Computed values

Ho2Be2SiO7 (P-421m)
functional: DFT (r2SCAN)
square root of the per-axis mean-square displacement (MSD) of Ho at 0 K: 0.030 Å
square root of the per-axis mean-square displacement (MSD) of Be at 0 K: 0.056 Å
square root of the per-axis mean-square displacement (MSD) of Si at 0 K: 0.038 Å
square root of the per-axis mean-square displacement (MSD) of O at 0 K: 0.052 Å

Ag$_{2}$HgSiTe$_{4}$ (I-42m)
functional: r2SCAN+rVV10
square root of the per-axis mean-square displacement (MSD) of Ag at 0 K: 0.055 Å
square root of the per-axis mean-square displacement (MSD) of Hg at 0 K: 0.049 Å
square root of the per-axis mean-square displacement (MSD) of Si at 0 K: 0.052 Å
square root of the per-axis mean-square displacement (MSD) of Te at 0 K: 0.043 Å

Ba3Mn2S6 (I4/mmm)
functional: r2SCAN+rVV10
square root of the per-axis mean-square displacement (MSD) of Ba at 0 K: 0.040 Å
square root of the per-axis mean-square displacement (MSD) of Mn at 0 K: 0.045 Å
square root of the per-axis mean-square displacement (MSD) of S at 0 K: 0.057 Å

BiSbSe$_{3}$ (Pnma)
functional: r2SCAN+rVV10
square root of the per-axis mean-square displacement (MSD) of Bi at 0 K: 0.039 Å
square root of the per-axis mean-square displacement (MSD) of Sb at 0 K: 0.044 Å
square root of the per-axis mean-square displacement (MSD) of Se at 0 K: 0.047 Å

In$_{7}$GeIrO$_{8}$ (F-43m)
functional: DFT (r2SCAN)
square root of the per-axis mean-square displacement (MSD) of In at 0 K: 0.036 Å
square root of the per-axis mean-square displacement (MSD) of Ge at 0 K: 0.035 Å
square root of the per-axis mean-square displacement (MSD) of Ir at 0 K: 0.026 Å
square root of the per-axis mean-square displacement (MSD) of O at 0 K: 0.056 Å

Ti2V4O9 (P-3c1)
functional: r2SCAN+U
square root of the per-axis mean-square displacement (MSD) of Ti at 0 K: 0.038 Å
square root of the per-axis mean-square displacement (MSD) of V at 0 K: 0.037 Å
square root of the per-axis mean-square displacement (MSD) of O at 0 K: 0.052 Å

L12 TiAl3 (Pm-3m)
functional: DFT (r2SCAN)
square root of the per-axis mean-square displacement (MSD) of Ti at 0 K: 0.042 Å
square root of the per-axis mean-square displacement (MSD) of Al at 0 K: 0.050 Å

FeO (C2/c)
functional: r2SCAN+U
square root of the per-axis mean-square displacement (MSD) of Fe at 0 K: 0.042 Å
square root of the per-axis mean-square displacement (MSD) of O at 0 K: 0.056 Å

Ba$_{2}$FeNbO$_{6}$ (Fm-3m)
functional: r2SCAN+U
square root of the per-axis mean-square displacement (MSD) of Ba at 0 K: 0.034 Å
square root of the per-axis mean-square displacement (MSD) of Fe at 0 K: 0.040 Å
square root of the per-axis mean-square displacement (MSD) of Nb at 0 K: 0.031 Å
square root of the per-axis mean-square displacement (MSD) of O at 0 K: 0.058 Å

Zr$_{2}$Ru$_{3}$Sb$_{2}$ (R3m)
functional: DFT (r2SCAN)
square root of the per-axis mean-square displacement (MSD) of Zr at 0 K: 0.033 Å
square root of the per-axis mean-square displacement (MSD) of Ru at 0 K: 0.032 Å
square root of the per-axis mean-square displacement (MSD) of Sb at 0 K: 0.032 Å

CuTm2B4O10 (P2_1/c, #14)
functional: DFT (r2SCAN)
square root of the per-axis mean-square displacement (MSD) of Tm at 0 K: 0.029 Å
square root of the per-axis mean-square displacement (MSD) of Cu at 0 K: 0.039 Å
square root of the per-axis mean-square displacement (MSD) of B at 0 K: 0.048 Å
square root of the per-axis mean-square displacement (MSD) of O at 0 K: 0.049 Å

D0a TaNi$_{3}$
functional: DFT (r2SCAN)
square root of the per-axis mean-square displacement (MSD) of Ta at 0 K: 0.028 Å
square root of the per-axis mean-square displacement (MSD) of Ni at 0 K: 0.039 Å

NH$_{4}$Be$_{2}$(BO$_{3}$)F$_{2}$ (R3)
functional: r2SCAN+rVV10
square root of the per-axis mean-square displacement (MSD) of N at 0 K: 0.074 Å
square root of the per-axis mean-square displacement (MSD) of H at 0 K: 0.158 Å
square root of the per-axis mean-square displacement (MSD) of Be at 0 K: 0.060 Å
square root of the per-axis mean-square displacement (MSD) of B at 0 K: 0.053 Å
square root of the per-axis mean-square displacement (MSD) of O at 0 K: 0.057 Å
square root of the per-axis mean-square displacement (MSD) of F at 0 K: 0.069 Å

NaBa$_{3}$IrO$_{6}$ (R-3c)
functional: DFT (r2SCAN)
square root of the per-axis mean-square displacement (MSD) of Na at 0 K: 0.061 Å
square root of the per-axis mean-square displacement (MSD) of Ba at 0 K: 0.036 Å
square root of the per-axis mean-square displacement (MSD) of Ir at 0 K: 0.027 Å
square root of the per-axis mean-square displacement (MSD) of O at 0 K: 0.059 Å

MgTe$_{2}$O$_{5}$ (Pbcn)
functional: DFT (r2SCAN)
square root of the per-axis mean-square displacement (MSD) of Mg at 0 K: 0.052 Å
square root of the per-axis mean-square displacement (MSD) of Te at 0 K: 0.034 Å
square root of the per-axis mean-square displacement (MSD) of O at 0 K: 0.063 Å

MgFeSn$_{2}$O$_{6}$ (P1)
functional: r2SCAN+U
square root of the per-axis mean-square displacement (MSD) of Mg at 0 K: 0.051 Å
square root of the per-axis mean-square displacement (MSD) of Fe at 0 K: 0.042 Å
square root of the per-axis mean-square displacement (MSD) of Sn at 0 K: 0.030 Å
square root of the per-axis mean-square displacement (MSD) of O at 0 K: 0.053 Å

PbIBr (Pnma)
functional: r2SCAN+rVV10
square root of the per-axis mean-square displacement (MSD) of Pb at 0 K: 0.045 Å
square root of the per-axis mean-square displacement (MSD) of I at 0 K: 0.047 Å
square root of the per-axis mean-square displacement (MSD) of Br at 0 K: 0.050 Å

Cu$_{2}$HfTe$_{3}$ (C2/m)
functional: DFT (r2SCAN)
square root of the per-axis mean-square displacement (MSD) of Cu at 0 K: 0.050 Å
square root of the per-axis mean-square displacement (MSD) of Hf at 0 K: 0.033 Å
square root of the per-axis mean-square displacement (MSD) of Te at 0 K: 0.037 Å

Na$_{2}$MnTiS$_{4}$ (P2/m)
functional: DFT (r2SCAN)
square root of the per-axis mean-square displacement (MSD) of Na at 0 K: 0.069 Å
square root of the per-axis mean-square displacement (MSD) of Mn at 0 K: 0.050 Å
square root of the per-axis mean-square displacement (MSD) of Ti at 0 K: 0.051 Å
square root of the per-axis mean-square displacement (MSD) of S at 0 K: 0.052 Å

TlCdCl$_{3}$ (Pnma)
functional: r2SCAN+rVV10
square root of the per-axis mean-square displacement (MSD) of Tl at 0 K: 0.047 Å
square root of the per-axis mean-square displacement (MSD) of Cd at 0 K: 0.046 Å
square root of the per-axis mean-square displacement (MSD) of Cl at 0 K: 0.062 Å

Cs$_{2}$Pt$_{3}$S$_{4}$ (Fmmm)
functional: r2SCAN+rVV10
square root of the per-axis mean-square displacement (MSD) of Cs at 0 K: 0.048 Å
square root of the per-axis mean-square displacement (MSD) of Pt at 0 K: 0.034 Å
square root of the per-axis mean-square displacement (MSD) of S at 0 K: 0.051 Å

ordered Ba$_{0.25}$Sr$_{0.75}$S (P4/mmm)
functional: r2SCAN+rVV10
square root of the per-axis mean-square displacement (MSD) of Ba at 0 K: 0.037 Å
square root of the per-axis mean-square displacement (MSD) of Sr at 0 K: 0.043 Å
square root of the per-axis mean-square displacement (MSD) of S at 0 K: 0.055 Å

YScO$_{3}$ (Ibca)
functional: DFT (r2SCAN)
square root of the per-axis mean-square displacement (MSD) of Y at 0 K: 0.034 Å
square root of the per-axis mean-square displacement (MSD) of Sc at 0 K: 0.041 Å
square root of the per-axis mean-square displacement (MSD) of O at 0 K: 0.054 Å

rock-salt NaCl (Fm-3m)
functional: DFT (r2SCAN)
square root of the per-axis mean-square displacement (MSD) of Na at 0 K: 0.072 Å
square root of the per-axis mean-square displacement (MSD) of Cl at 0 K: 0.062 Å